Computed values

tetragonal AgAl₇ (P4/mmm) by DFT (PBEsol) => cell volume V (Z = 1) 130.2 Å³
triclinic CuGa₂RhS₅ (P1) by r2SCAN meta-GGA => cell volume V 875.2 Å³, number of atoms in the cell 45
La2YMg2 (I4/mmm) by DFT (PBEsol) => cell volume V 293.7 Å³, number of atoms in the cell 10
body-centered cubic argon by HSE06+D3 => cell volume V 86.79 Å³, number of atoms in the cell 2, volume per atom 43.39 Å³
orthorhombic SrCaAg₂ (Amm2) by r2SCAN meta-GGA => cell volume V 233.7 Å³, number of formula units Z 2
cubic perovskite BaFeO₃ by r2SCAN meta-GGA => cell volume V (5 atoms) 61.12 Å³, volume per atom 12.22 Å³
Pd17Se15 (Pm-3m) by r2SCAN meta-GGA => cell volume V (Z = 2) 1224 Å³, volume per atom 19.12 Å³
KPbSeI (R3m) by rMS-RPBEl => cell volume V (hexagonal axes) 460.2 Å³, number of formula units Z 3
tetragonal TlBaAlF₆ (P4/nmm) by r2SCAN meta-GGA => cell volume V 283.7 Å³, number of formula units Z 2
KTaO3 (R-3) by SevenNet-0+D3(BJ) (machine-learned potential) => cell volume V (hexagonal axes) 458.2 Å³, number of formula units Z 6
Ag8SnSe6 (Pmn21) by r²SCAN+rVV10 (remark: it relaxed far from the starting structure) => cell volume V (30 atoms) 677.1 Å³
cubic Cs₂NaRhF₆ (Fm-3m) by r²SCAN+rVV10 => cell volume V (Z = 4) 647.6 Å³
monoclinic Li₂Ba₄SrGa₂P₄H₂S₂ (P2₁/c) by r2SCAN meta-GGA => cell volume V (Z = 4) 1653 Å³
orthorhombic Sc₂AlB₆ (Pbam) by r2SCAN meta-GGA => cell volume V (Z = 4) 342.4 Å³, volume per atom 9.510 Å³
tetragonal TiVGe (I4/mmm) by SevenNet-l3i5 (machine-learned potential) => cell volume V 180.8 Å³, number of atoms in the cell 12
orthorhombic CsAuS (Cmcm) by HSE06 hybrid DFT => cell volume V 424.1 Å³, number of formula units Z 4